* LaZnAlP2O in Pmn21: DFT-HSE06 unit-cell volume 235.7 Å³, number of formula units Z 2
* Ca2Mg3La in P4/mmm: DFT-r2SCAN unit-cell volume (Z = 1) 189.0 Å³, volume per atom 31.49 Å³
* tetragonal Bi4 Hg3 Na2 Pb1 in P4/mmm, No. 123: r²SCAN+rVV10 unit-cell volume 285.5 Å³, number of atoms in the cell 10
* hexagonal Cu1 H6 Ra1 Rh1 in P-6m2, No. 187: DFT-r2SCAN unit-cell volume (9 atoms) 104.3 Å³
* tetragonal O1 Sb2 Sr4 in I4mm, No. 107: SevenNet-l3i5 (machine-learned potential) unit-cell volume 437.3 Å³, number of atoms in the cell 14, volume per atom 31.24 Å³
* trigonal Mg1 S2 Se2 Zn3 in P3m1, No. 156: PET-OMAD-S+D3(BJ) (machine-learned potential) unit-cell volume (8 atoms) 167.4 Å³, volume per atom 20.92 Å³
* L12 Zr3Al: DFT-r2SCAN unit-cell volume 83.84 Å³, number of atoms in the cell 4
* cubic Al1 N1 in F-43m, No. 216: DFT-PBEsol unit-cell volume (Z = 4) 84.02 Å³, volume per atom 10.50 Å³
* hexagonal N2 Ru1 Zr1 in P-6m2, No. 187: TPSS unit-cell volume (4 atoms) 44.53 Å³, volume per atom 11.13 Å³
* orthorhombic Nb1 O6 Pb2 Sb1 in Amm2, No. 38: MACE-MPA-0 (machine-learned potential) unit-cell volume 331.8 Å³, number of atoms in the cell 20
* orthorhombic Au1 Co1 Mg1 in Amm2, No. 38: EAM (force field) (remark: doubtful: it relaxed to a cell whose proportions differ from the given one's by over 8%) unit-cell volume (Z = 4) 194.9 Å³
* rhombohedral As1 Rb1 Te2 in R3m, No. 160: PET-MAD-S 1.6+D3(BJ) (machine-learned potential) unit-cell volume (hexagonal axes) 397.2 Å³, number of formula units Z 3
* orthorhombic Be1 Pb1 Sn1 Te3 in Imm2, No. 44: DFT-PBEsol unit-cell volume (Z = 2) 331.5 Å³
* monoclinic Y2 Zn3 Zr1 in C2/m, No. 12: DFT-HSE06 unit-cell volume 256.5 Å³, number of formula units Z 2
* monoclinic S3 Se2 Te1 Zr3 in Cm, No. 8: r²SCAN+D3(BJ)-ATM unit-cell volume (18 atoms) 462.3 Å³
* orthorhombic perovskite NdScO3: vdW-DF3-opt2 unit-cell volume (20 atoms) 258.2 Å³
* HfWO5 in P-1: HSE06+D3 unit-cell volume 166.6 Å³, number of formula units Z 2, volume per atom 11.90 Å³
* Cu3Ag in I4/mmm: PET-MAD-S 1.6 (machine-learned potential) unit-cell volume (Z = 2) 103.8 Å³
* monoclinic Cr1 Fe2 Mn5 Mo4 in C2/m, No. 12: DFT-HSE06 unit-cell volume 285.4 Å³, number of atoms in the cell 24
* tetragonal Mg1 Mn2 O2 Sb2 Sr2 in I4/mmm, No. 139: DFT-r2SCAN unit-cell volume 358.2 Å³, number of formula units Z 2, volume per atom 19.90 Å³
* tetragonal Au1 Ca1 Sb1 Sr1 in I-4m2, No. 119: DFT (LDA) unit-cell volume (Z = 2) 211.1 Å³
* RbBaBO3 in C2/m: DFT-r2SCAN unit-cell volume 396.5 Å³, number of atoms in the cell 24
* Nb3SIBr6 in P3m1: r²SCAN+rVV10 unit-cell volume (Z = 1) 286.0 Å³, volume per atom 26.00 Å³
* Cs2PuB2O7 in C2/c: r²SCAN+U unit-cell volume 833.3 Å³, number of formula units Z 4
* monoclinic As4 Cr1 Hf4 Ni3 in Pm, No. 6: DFT-r2SCAN unit-cell volume 183.4 Å³, number of atoms in the cell 12, volume per atom 15.28 Å³
* orthorhombic N6 Sc5 Y1 in Cmmm, No. 65: PET-MAD-S 1.6 (machine-learned potential) unit-cell volume (Z = 2) 285.2 Å³
* PbSi3Ge4 in Pm: DFT-HSE06 unit-cell volume (8 atoms) 188.6 Å³
* orthorhombic Hg1 Na2 Sb2 Sr1 in Pmc2_1, No. 26: r²SCAN+rVV10 unit-cell volume 347.5 Å³, number of formula units Z 2
* rock-salt ScO: DFT-r2SCAN unit-cell volume 88.00 Å³, number of formula units Z 4
* monoclinic Ag5 Cu2 in C2/m, No. 12: DFT-r2SCAN unit-cell volume (Z = 2) 219.6 Å³
* orthorhombic C2 Ni1 Y1 in Amm2, No. 38: DFT-PBEsol unit-cell volume (Z = 2) 94.51 Å³
* monoclinic Cd1 Mg2 O3 in Cm, No. 8: DFT-PBE unit-cell volume 329.2 Å³, number of formula units Z 4